[Meep, on r2SCAN] Hf4CoN2 in Cmcm: WGP ER (λ = 193 nm) = 26.6 dB, wire-grid transmittance T at λ = 193 nm = 28 %
[Meep, on r2SCAN with the gap of G0W0@r2SCAN] Ca3Ti2O7 in Cmcm, No. 63, gap: G0W0, wavelength: 193, period: 100, width: 30, height: 150: WGP ER (λ = 193 nm) = 37.2 dB, wire-grid transmittance T at λ = 193 nm = 24 %
[Meep, on r2SCAN+rVV10] MgIn2Bi in P4/mmm, No. 123: WGP ER (λ = 193 nm) = 1.3 dB, wire-grid transmittance T at λ = 193 nm = 31 %
[Meep, on r2SCAN+rVV10 with the gap of HSE06] Bi4InSe7 in R-3m: WGP ER (λ = 193 nm) = 6.9 dB, wire-grid transmittance T at λ = 193 nm = 22 %
[Meep, on r2SCAN with the gap of HSE06] Y2AlTeSeBr3Cl2 in Pcc2: WGP ER (λ = 193 nm) = 48.1 dB, wire-grid transmittance T at λ = 193 nm = 28 %
[Meep, on r2SCAN] AlB2-type TiB2 in P6/mmm: WGP ER (λ = 193 nm) = 25.3 dB, wire-grid transmittance T at λ = 193 nm = 28 %